Simulation summary

Q: What does r2SCAN+U give for Sr$_2$CoGaO$_5$ in Cc?
A: The shear modulus μ is 55 GPa and the modulus of elasticity is 142 GPa.

Task: estimate the DFT (r2SCAN) result for SrIn6Ga2 in P4/mmm.
Answer: shear modulus μ 7.2 GPa, modulus of elasticity 20.5 GPa, lateral contraction ratio ν 0.42, crystallographic density D$_x$ 6.61 g/cc, bulk modulus B 42.7 GPa and A^U 3.3

Experimentally, Ge(SeO3)2 (Pa-3) has a density of 4.64 g/cm³ (β, cubic, single crystal, X-ray density from lattice parameters).
Q: What does DFT (r2SCAN) give for Ge(SeO$_3$)$_2$ in Pa$\bar{3}$?
A: The shear modulus μ is 43.9 GPa, the modulus of elasticity is 107 GPa, the lateral contraction ratio ν is 0.22, the crystallographic density D$_x$ is 4.57 g/cc, the bulk modulus B is 62.8 GPa and the A^U is 1.5.

Q: What does DFT (r2SCAN) give for ZrPd$_9$Bi$_2$ in P4/mmm?
A: The shear modulus μ is 41.7 GPa, the modulus of elasticity is 114 GPa, the lateral contraction ratio ν is 0.37, the crystallographic density D$_x$ is 12.1 g/cc, the bulk modulus B is 150 GPa and the A^U is 0.25.

Q: What does DFT (r2SCAN) give for ScHf2Co2 in P4/mbm?
A: The shear modulus μ is 25.4 GPa, the modulus of elasticity is 71.2 GPa, the lateral contraction ratio ν is 0.40, the crystallographic density D$_x$ is 10 g/cc, the bulk modulus B is 119 GPa and the A^U is 3.7.

Task: estimate the DFT (r2SCAN) result for La$_3$ScIn$_4$ in P4/mmm.
Answer: shear modulus μ 25.2 GPa, modulus of elasticity 65.6 GPa, lateral contraction ratio ν 0.30, crystallographic density D$_x$ 6.68 g/cc, bulk modulus B 54.7 GPa and A^U 2.5

Q: What does DFT (r2SCAN) give for Bi$_2$V$_3$S$_6$ in P6$_3$/mcm?
A: The shear modulus μ is 26.7 GPa, the modulus of elasticity is 69.1 GPa, the lateral contraction ratio ν is 0.30, the crystallographic density D$_x$ is 5.47 g/cc, the bulk modulus B is 55.6 GPa and the A^U is 4.6.

Q: What does DFT (r2SCAN) give for YMg$_{11}$Ag in C2/m?
A: The shear modulus μ is 32.0 GPa, the modulus of elasticity is 77.6 GPa, the lateral contraction ratio ν is 0.21, the crystallographic density D$_x$ is 2.62 g/cc, the bulk modulus B is 44.8 GPa and the A^U is 0.15.

Task: estimate the DFT (r2SCAN) result for NbPd$_6$Bi in P4/mmm.
Answer: shear modulus μ 45.5 GPa, modulus of elasticity 125 GPa, lateral contraction ratio ν 0.37, crystallographic density D$_x$ 11.9 g/cc, bulk modulus B 159 GPa and A^U 0.64

Task: estimate the r2SCAN+rVV10 result for Sr$_2$GaGeP in P2$_1$/m.
Answer: shear modulus μ 23.6 GPa, modulus of elasticity 59.2 GPa, lateral contraction ratio ν 0.25, crystallographic density D$_x$ 4.12 g/cc, bulk modulus B 39.3 GPa and A^U 0.53

Task: estimate the DFT (r2SCAN) result for half-Heusler HfIrBi in F$\bar{4}$3m.
Answer: shear modulus μ 62.5 GPa, modulus of elasticity 165 GPa, lateral contraction ratio ν 0.32, crystallographic density D$_x$ 14.6 g/cc, bulk modulus B 151 GPa and A^U 0.00

Q: What does r2SCAN+rVV10 give for LaBi$_3$S$_6$ in P2$_1$/m?
A: The shear modulus μ is 20.2 GPa, the modulus of elasticity is 53.0 GPa, the lateral contraction ratio ν is 0.31, the crystallographic density D$_x$ is 6.13 g/cc, the bulk modulus B is 46.1 GPa and the A^U is 0.87.